formula & symmetry & theory & result \\
\hline
siderite (FeCO3) & R-3c & PBEsol & unit cell volume (hexagonal axes) 282.0 Å³; number of atoms in the cell 30; volume per atom 9.401 Å³ \\
Y2In2Al3GaO12 & R3, no. 146 & PBEsol & unit-cell volume (hexagonal axes) 662.3 Å³; number of formula units Z 3; volume per atom 11.04 Å³ \\